Simulation summary

hexagonal HfZr8 (P6/mmm, no. 191) by r2SCAN => states at the Fermi level per eV per atom of its element (Hf 5d) 0.65, states at the Fermi level per eV per atom of its element (Zr 4d) 0.68
V6CoRh (Pm-3) by r2SCAN => states at the Fermi level per eV per atom of its element (V 3d) 0.56, states at the Fermi level per eV per atom of its element (Co 3d) 0.63, states at the Fermi level per eV per atom of its element (Rh 4d) 0.17
monoclinic Ca3La2Rh2 (C2/m, no. 12) by r2SCAN => states at the Fermi level per eV per atom of its element (Ca 3d) 0.31, states at the Fermi level per eV per atom of its element (La 5d) 0.60, states at the Fermi level per eV per atom of its element (La 4f) 0.037, states at the Fermi level per eV per atom of its element (Rh 4d) 0.13
tetragonal InGa5Al (P4/mmm, no. 123) by r2SCAN => states at the Fermi level per eV per atom of its element (In 5s) 0.11, states at the Fermi level per eV per atom of its element (In 5p) 0.25, states at the Fermi level per eV per atom of its element (Ga 4s) 0.099, states at the Fermi level per eV per atom of its element (Ga 4p) 0.23, states at the Fermi level per eV per atom of its element (Al 3p) 0.17
LaFe4Ga8 (I4/mmm) by r2SCAN => states at the Fermi level per eV per atom of its element (La 5d) 0.31, states at the Fermi level per eV per atom of its element (La 4f) 0.086, states at the Fermi level per eV per atom of its element (Fe 3d) 0.70, states at the Fermi level per eV per atom of its element (Ga 4s) 0.031, states at the Fermi level per eV per atom of its element (Ga 4p) 0.17
Fe2RhPt3 (Cmmm) by r2SCAN => states at the Fermi level per eV per atom of its element (Fe 3d) 0.98, states at the Fermi level per eV per atom of its element (Rh 4d) 0.91, states at the Fermi level per eV per atom of its element (Pt 5d) 0.39
Ba3Sr2Au4Zn2 (P-3m1) by r2SCAN+rVV10 => states at the Fermi level per eV per atom of its element (Ba 5d) 0.91, states at the Fermi level per eV per atom of its element (Sr 4d) 0.60, states at the Fermi level per eV per atom of its element (Au 5d) 0.040, states at the Fermi level per eV per atom of its element (Zn 3d) 0.005
La2NiCuC (P4/mmm) by r2SCAN => states at the Fermi level per eV per atom of its element (La 5d) 1.05, states at the Fermi level per eV per atom of its element (La 4f) 0.11, states at the Fermi level per eV per atom of its element (Ni 3d) 0.72, states at the Fermi level per eV per atom of its element (Cu 3d) 0.11, states at the Fermi level per eV per atom of its element (C 2p) 0.30